r²SCAN gives Cs2Co2O5 (Cmcm) a unit-cell volume (Z = 4) of 795.6 Å³ and a volume per atom of 22.10 Å³.
PBEsol gives AlIrNbTi (F-43m, #216) (remark: not the ground state) a volume of the conventional unit cell of 245.9 Å³ and a number of formula units Z of 4.
vdW-DF-cx gives Ag3AsO8PSc (Cm, #8) a unit cell volume (Z = 2) of 358.2 Å³ and a volume per atom of 12.79 Å³.
PET-OMat-S (machine-learned potential) predicts that AuPd8Sn2 (Immm, #71) has a conventional cell volume of 374.8 Å³ and a number of atoms in the cell of 22.
PBEsol predicts that Mn2Te3 (P63/mcm) has a cell volume V (Z = 2) of 218.7 Å³ and a volume per atom of 21.87 Å³.
PBEsol gives AlGaN2 (Pca21, #29) a volume of the conventional unit cell of 174.6 Å³ and a number of atoms in the cell of 16.
PBEsol gives Se2TlYb (P63/mmc, #194) a volume of the unit cell (8 atoms) of 215.2 Å³.
rVV10 predicts that C20H8S2 (P21/c, #14) has a conventional cell volume of 629.4 Å³ and a number of formula units Z of 2.
rVV10 gives AgH4NS4W (I-4, #82) a unit cell volume (22 atoms) of 372.3 Å³ and a volume per atom of 16.92 Å³.
PBE predicts that rock-salt cadmium oxide has a volume of the conventional unit cell of 109.0 Å³, a number of formula units Z of 4 and a volume per atom of 13.63 Å³.
SevenNet-l3i5 (machine-learned potential) predicts that CoB (cobalt monoboride) (Pnma, #62) has a unit cell volume (8 atoms) of 62.02 Å³ and a volume per atom of 7.753 Å³.
MACE-MPA-0 (machine-learned potential) gives AlGaLu2O6 (R3, #146) a unit cell volume (hexagonal axes) of 330.4 Å³, a number of formula units Z of 3 and a volume per atom of 11.01 Å³.